Calculated properties

Pd2TiZn (Fm-3m) by r2SCAN meta-GGA → density of states at the Fermi level 0.66 per eV per atom
Ga9Pt2Sr3 (Immm) by r2SCAN meta-GGA → density of states at the Fermi level 0.34 per eV per atom
SrAl4 (I4/mmm) by r2SCAN meta-GGA → density of states at the Fermi level 0.25 per eV per atom
B2Co2N3Zr3 (I4/mmm) by r2SCAN meta-GGA → density of states at the Fermi level 0.42 per eV per atom